r2SCAN predicts that IrPdPt2 [P4/mmm] has a mean Bader effective charge Q_B of Ir of 0.16 e, a mean Bader effective charge Q_B of Pd of 0.08 e and a mean Bader effective charge Q_B of Pt of -0.12 e.